Simulation summary

Within r2SCAN, La5Si3 (I4/mcm) is found to have a spin moment of La of 0.36 μB.